First-principles data

Compound & Space group & Method & Result \\
\hline
Ti$_{3}$Fe & Cmcm, #63 & DFT (r2SCAN) & Fermi-level DOS projected onto Ti 3d orbitals (per eV per Ti atom) 1.07; Fermi-level DOS projected onto Fe 3d orbitals (per eV per Fe atom) 0.58 \\
HfNb$_{2}$C$_{2}$ & Immm, #71 & DFT (r2SCAN) & Fermi-level DOS projected onto Hf 5d orbitals (per eV per Hf atom) 0.24; Fermi-level DOS projected onto Nb 4d orbitals (per eV per Nb atom) 0.47; Fermi-level DOS projected onto C 2p orbitals (per eV per C atom) 0.067 \\
LaPt$_{3}$Si & P4mm, #99 & DFT (r2SCAN) & Fermi-level DOS projected onto La 5d orbitals (per eV per La atom) 0.77; Fermi-level DOS projected onto La 4f orbitals (per eV per La atom) 0.10; Fermi-level DOS projected onto Pt 5d orbitals (per eV per Pt atom) 0.33; Fermi-level DOS projected onto Si 3p orbitals (per eV per Si atom) 0.47 \\
Ca$_{3}$MgGa & Pm$\bar{3}$m, #221 & DFT (r2SCAN) & Fermi-level DOS projected onto Ca 3d orbitals (per eV per Ca atom) 0.54; Fermi-level DOS projected onto Ga 4s orbitals (per eV per Ga atom) 0.012; Fermi-level DOS projected onto Ga 4p orbitals (per eV per Ga atom) 0.62 \\
TmCo3B2 & P6/mmm & DFT (r2SCAN) & Fermi-level DOS projected onto Tm 5d orbitals (per eV per Tm atom) 0.18; Fermi-level DOS projected onto Co 3d orbitals (per eV per Co atom) 0.44; Fermi-level DOS projected onto B 2p orbitals (per eV per B atom) 0.18 \\
MoCo$_{2}$B$_{4}$ & Immm, #71 & DFT (r2SCAN) & Fermi-level DOS projected onto Mo 4d orbitals (per eV per Mo atom) 0.41; Fermi-level DOS projected onto Co 3d orbitals (per eV per Co atom) 0.54; Fermi-level DOS projected onto B 2p orbitals (per eV per B atom) 0.069 \\
Ni$_{2}$Se$_{2}$BrCl & Pmm2, #25 & r2SCAN+rVV10 & Fermi-level DOS projected onto Ni 3d orbitals (per eV per Ni atom) 0.38; Fermi-level DOS projected onto Se 4p orbitals (per eV per Se atom) 0.48; Fermi-level DOS projected onto Br 4p orbitals (per eV per Br atom) 0.17; Fermi-level DOS projected onto Cl 3p orbitals (per eV per Cl atom) 0.15 \\
KPd$_{2}$P$_{2}$ & C2/m, #12 & DFT (r2SCAN) & Fermi-level DOS projected onto Pd 4d orbitals (per eV per Pd atom) 0.21; Fermi-level DOS projected onto P 3p orbitals (per eV per P atom) 0.35 \\
Zr$_{2}$VRh$_{5}$ & Pbam, #55 & DFT (r2SCAN) & Fermi-level DOS projected onto Zr 4d orbitals (per eV per Zr atom) 0.25; Fermi-level DOS projected onto V 3d orbitals (per eV per V atom) 1.11; Fermi-level DOS projected onto Rh 4d orbitals (per eV per Rh atom) 0.42 \\
Ba$_{2}$Cu$_{3}$Si$_{5}$ & Ibam, #72 & DFT (r2SCAN) & Fermi-level DOS projected onto Ba 5d orbitals (per eV per Ba atom) 0.21; Fermi-level DOS projected onto Cu 3d orbitals (per eV per Cu atom) 0.066; Fermi-level DOS projected onto Si 3p orbitals (per eV per Si atom) 0.21 \\
SrCa$_{2}$GeN & P4/mmm, #123 & DFT (r2SCAN) & Fermi-level DOS projected onto Sr 4d orbitals (per eV per Sr atom) 0.49; Fermi-level DOS projected onto Ca 3d orbitals (per eV per Ca atom) 0.23; Fermi-level DOS projected onto Ge 4s orbitals (per eV per Ge atom) 0.008; Fermi-level DOS projected onto Ge 4p orbitals (per eV per Ge atom) 1.61; Fermi-level DOS projected onto N 2p orbitals (per eV per N atom) 0.31 \\
La$_{2}$Ni$_{4}$SbAs$_{3}$ & P$\bar{4}$m2, #115 & DFT (r2SCAN) & Fermi-level DOS projected onto La 5d orbitals (per eV per La atom) 0.34; Fermi-level DOS projected onto La 4f orbitals (per eV per La atom) 0.074; Fermi-level DOS projected onto Ni 3d orbitals (per eV per Ni atom) 0.54; Fermi-level DOS projected onto Sb 5s orbitals (per eV per Sb atom) 0.032; Fermi-level DOS projected onto Sb 5p orbitals (per eV per Sb atom) 0.20; Fermi-level DOS projected onto As 4s orbitals (per eV per As atom) 0.022 \\
Zr$_{3}$Ni$_{12}$Ga & P4/mmm, #123 & DFT (r2SCAN) & Fermi-level DOS projected onto Zr 4d orbitals (per eV per Zr atom) 0.13; Fermi-level DOS projected onto Ni 3d orbitals (per eV per Ni atom) 0.35; Fermi-level DOS projected onto Ga 4s orbitals (per eV per Ga atom) 0.023; Fermi-level DOS projected onto Ga 4p orbitals (per eV per Ga atom) 0.13 \\
IrCu$_{2}$Zn$_{5}$ & I4/mmm, #139 & DFT (r2SCAN) & Fermi-level DOS projected onto Ir 5d orbitals (per eV per Ir atom) 0.49; Fermi-level DOS projected onto Cu 3d orbitals (per eV per Cu atom) 0.059; Fermi-level DOS projected onto Zn 3d orbitals (per eV per Zn atom) 0.008 \\
Sc5NS4 & I4/mmm & DFT (r2SCAN) & Fermi-level DOS projected onto Sc 3d orbitals (per eV per Sc atom) 0.68; Fermi-level DOS projected onto N 2p orbitals (per eV per N atom) 0.042; Fermi-level DOS projected onto S 3p orbitals (per eV per S atom) 0.066 \\
TiTaZn4 & F-43m & DFT (r2SCAN) & Fermi-level DOS projected onto Ti 3d orbitals (per eV per Ti atom) 0.98; Fermi-level DOS projected onto Ta 5d orbitals (per eV per Ta atom) 1.14; Fermi-level DOS projected onto Zn 3d orbitals (per eV per Zn atom) 0.015 \\
Y$_{2}$Ag & Pnma, #62 & DFT (r2SCAN) & Fermi-level DOS projected onto Y 4d orbitals (per eV per Y atom) 1.06; Fermi-level DOS projected onto Ag 4d orbitals (per eV per Ag atom) 0.056 \\
HfRh4Zn2Al & P4/mmm & DFT (r2SCAN) & Fermi-level DOS projected onto Hf 5d orbitals (per eV per Hf atom) 0.20; Fermi-level DOS projected onto Rh 4d orbitals (per eV per Rh atom) 0.27; Fermi-level DOS projected onto Zn 3d orbitals (per eV per Zn atom) 0.006; Fermi-level DOS projected onto Al 3p orbitals (per eV per Al atom) 0.13 \\
MgScSe2 & P-3m1 & DFT (r2SCAN) & Fermi-level DOS projected onto Sc 3d orbitals (per eV per Sc atom) 1.20; Fermi-level DOS projected onto Se 4p orbitals (per eV per Se atom) 0.045 \\
Sc$_{12}$TiIn$_{3}$ & P4/mmm, #123 & DFT (r2SCAN) & Fermi-level DOS projected onto Sc 3d orbitals (per eV per Sc atom) 0.71; Fermi-level DOS projected onto Ti 3d orbitals (per eV per Ti atom) 0.67; Fermi-level DOS projected onto In 5s orbitals (per eV per In atom) 0.005; Fermi-level DOS projected onto In 5p orbitals (per eV per In atom) 0.19 \\
Ca4IrGa3 & Pmm2 & DFT (r2SCAN) & Fermi-level DOS projected onto Ca 3d orbitals (per eV per Ca atom) 0.32; Fermi-level DOS projected onto Ir 5d orbitals (per eV per Ir atom) 0.44; Fermi-level DOS projected onto Ga 4s orbitals (per eV per Ga atom) 0.029; Fermi-level DOS projected onto Ga 4p orbitals (per eV per Ga atom) 0.71 \\
Ni$_{3}$RuPt & P$\bar{1}$, #2 & DFT (r2SCAN) & Fermi-level DOS projected onto Ni 3d orbitals (per eV per Ni atom) 1.18; Fermi-level DOS projected onto Ru 4d orbitals (per eV per Ru atom) 1.54; Fermi-level DOS projected onto Pt 5d orbitals (per eV per Pt atom) 0.71 \\
EuAuAs & P6$_{3}$/mmc, #194 & DFT (r2SCAN) & Fermi-level DOS projected onto Eu 5d orbitals (per eV per Eu atom) 0.19; Fermi-level DOS projected onto Eu 4f orbitals (per eV per Eu atom) 0.090; Fermi-level DOS projected onto Au 5d orbitals (per eV per Au atom) 0.019; Fermi-level DOS projected onto As 4s orbitals (per eV per As atom) 0.006; Fermi-level DOS projected onto As 4p orbitals (per eV per As atom) 0.053 \\
ScNi$_{6}$Al$_{6}$ & Immm, #71 & DFT (r2SCAN) & Fermi-level DOS projected onto Sc 3d orbitals (per eV per Sc atom) 0.80; Fermi-level DOS projected onto Ni 3d orbitals (per eV per Ni atom) 0.58; Fermi-level DOS projected onto Al 3p orbitals (per eV per Al atom) 0.36 \\
AuSc$_{4}$TeSe$_{2}$ & P2/m, #10 & DFT (r2SCAN) & Fermi-level DOS projected onto Au 5d orbitals (per eV per Au atom) 0.060; Fermi-level DOS projected onto Sc 3d orbitals (per eV per Sc atom) 0.92; Fermi-level DOS projected onto Te 5s orbitals (per eV per Te atom) 0.004; Fermi-level DOS projected onto Te 5p orbitals (per eV per Te atom) 0.077; Fermi-level DOS projected onto Se 4p orbitals (per eV per Se atom) 0.063 \\
Na$_{4}$PaPu$_{3}$S$_{8}$ & R$\bar{3}$m, #166 & DFT (r2SCAN) & Fermi-level DOS projected onto Pa 6d orbitals (per eV per Pa atom) 0.18; Fermi-level DOS projected onto Pa 5f orbitals (per eV per Pa atom) 1.12; Fermi-level DOS projected onto Pu 6d orbitals (per eV per Pu atom) 0.23; Fermi-level DOS projected onto Pu 5f orbitals (per eV per Pu atom) 2.60; Fermi-level DOS projected onto S 3p orbitals (per eV per S atom) 0.022 \\
La$_{2}$ScAu$_{3}$Ge$_{4}$ & P$\bar{4}$m2, #115 & DFT (r2SCAN) & Fermi-level DOS projected onto La 5d orbitals (per eV per La atom) 0.40; Fermi-level DOS projected onto La 4f orbitals (per eV per La atom) 0.042; Fermi-level DOS projected onto Sc 3d orbitals (per eV per Sc atom) 0.28; Fermi-level DOS projected onto Au 5d orbitals (per eV per Au atom) 0.078; Fermi-level DOS projected onto Ge 4s orbitals (per eV per Ge atom) 0.027; Fermi-level DOS projected onto Ge 4p orbitals (per eV per Ge atom) 0.16 \\
Sc2BiSe & R3m & DFT (r2SCAN) & Fermi-level DOS projected onto Sc 3d orbitals (per eV per Sc atom) 1.00; Fermi-level DOS projected onto Bi 6s orbitals (per eV per Bi atom) 0.005; Fermi-level DOS projected onto Bi 6p orbitals (per eV per Bi atom) 0.11; Fermi-level DOS projected onto Se 4p orbitals (per eV per Se atom) 0.038 \\
Ti2Ge & P-62m & DFT (r2SCAN) & Fermi-level DOS projected onto Ti 3d orbitals (per eV per Ti atom) 0.74; Fermi-level DOS projected onto Ge 4s orbitals (per eV per Ge atom) 0.007; Fermi-level DOS projected onto Ge 4p orbitals (per eV per Ge atom) 0.071 \\
Mg3Rh2PdIn3 & P-62m & DFT (r2SCAN) & Fermi-level DOS projected onto Rh 4d orbitals (per eV per Rh atom) 0.59; Fermi-level DOS projected onto Pd 4d orbitals (per eV per Pd atom) 0.096; Fermi-level DOS projected onto In 5s orbitals (per eV per In atom) 0.083; Fermi-level DOS projected onto In 5p orbitals (per eV per In atom) 0.46 \\
Y$_{6}$Mg$_{23}$ & Fm$\bar{3}$m, #225 & DFT (r2SCAN) & Fermi-level DOS projected onto Y 4d orbitals (per eV per Y atom) 1.43 \\
NiPTe & Pmn21 & DFT (r2SCAN) & Fermi-level DOS projected onto P 3p orbitals (per eV per P atom) 0.38; Fermi-level DOS projected onto Ni 3d orbitals (per eV per Ni atom) 0.70; Fermi-level DOS projected onto Te 5s orbitals (per eV per Te atom) 0.060; Fermi-level DOS projected onto Te 5p orbitals (per eV per Te atom) 0.35 \\